Simulation summary

Compound & Space group & Case & Theory & Remark & Result & measured \\
\hline
GdSeF & P4/nmm & on the lattice of GdSF & DFT-r2SCAN & - & lowest optical phonon at the zone centre (negative if imaginary) 92.85 cm⁻¹ & - \\
YCoAl₅ & P4/mmm, No. 123 & - & MACE-MPA-0 (machine-learned potential) & - & elastic constant C44 82.82 GPa; Poisson's ratio (Hill average) 0.203; longitudinal speed of sound in a polycrystal 7.330 km/s; transverse speed of sound in a polycrystal 4.474 km/s; elastic Debye temperature 569.6 K & - \\
BaRhSbO6 & P312 & - & r2SCAN and HSE06 & - & static dielectric constant 12.6 & - \\
Fe₅Pt₄ & I4/mmm, No. 139 & (109) surface plane & DFT-r2SCAN & on (109), with the saddle 0.44 eV below the gas & barrier to splitting gaseous H2S in r2SCAN 0.00 eV & - \\
C₁₂H₁₂CoO₆ & P2₁/c, No. 14 & - & DFT-HSE06 & - & calculated least direct gap 2.91 eV & - \\
SrGa₁₂O₁₉ magnetoplumbite & - & vacancy on the oxygen sublattice, site multiplicity 6, Wyckoff letter h, frac. coords 0.82 0.64 0.25 & r2SCAN with HSE06 band edges & further charges may be stable; By its imaginary polar vibration the perfect crystal would distort at 0 K, and these numbers are for the undistorted form & unpaired electrons (charge +2) 0.00; unpaired electrons (charge +1) 1; unpaired electrons (charge 0) 0.00 & - \\
Y₃CuSiSe₇ & P6₃, No. 173 & - & DFT-r2SCAN & - & energy above hull 0.0 meV/atom; cohesive energy 4.75 eV/atom; density 5.45 g/cm³ & density 5.565 g/cm³ (hexagonal, calculated from X-ray cell) \\
Sc₈Se & P-62m, No. 189 & (0001) surface plane, terminated by 5 Sc, with Sc₃Se beneath & DFT-r2SCAN & - & work function 3.15 eV & - \\
BaIn2O4 & P21/c & Mg on In's site, site 4e at 0.08 0.24 0.19 & r2SCAN with HSE06 band edges & further charges may be stable & zero phonon line (electron capture at charge 0) 1.75 eV; relaxation energy (electron capture at charge 0) 0.62 eV; mean phonon energy (electron capture at charge 0) 50 meV; lower bound on the Huang Rhys factor (electron capture at charge 0) 12.5; classical barrier to nonradiative capture (electron capture at charge 0) 0.51 eV; emission peak if radiative (electron capture at charge 0) 1.13 eV & - \\
Ni₅CuZn₆ & Cmmm, No. 65 & - & DFT-r2SCAN & - & interband ε2 (3 eV) 7.6; interband ε2 (5 eV) 6.3 & - \\
Sr₃Al₃Ge₂SbO₁₄ & P321, No. 150 & substitutional magnesium impurity at the aluminum site & r2SCAN with HSE06 band edges & further charges may be stable & transition level above valence band (0/-1) 1.78 eV; transition level below conduction band (0/-1) 3.69 eV & - \\
ScGeNbO6 & P42nm & - & DFT-r2SCAN & - & electron Frohlich coupling 2.73; electron polaron binding 246 meV; electron polaron mass 2.7 m_e; hole Frohlich coupling 2.94; hole polaron binding 267 meV; hole polaron mass 3.6 m_e & - \\